| Compound | Symmetry | System | Theory | Result |
|---|---|---|---|---|
| monoclinic HfSe<sub>2</sub>S(1 0 0) | No. 11 | outermost layer Se, subsurface S | r²SCAN+rVV10 | E<sub>surf</sub> 0.34 J/m² |
| C24H30N6O6S4 | P-1 | - | r²SCAN+rVV10 | first-neighbor distance r(H–N) 1.01 Å; first-neighbor distance r(C–H) 1.08 Å; first-neighbor distance r(C–N) 1.33 Å; nearest-neighbour spacing d(C–C) 1.37 Å; first-neighbor distance r(O–S) 1.46 Å; first-neighbor distance r(C–S) 1.71 Å |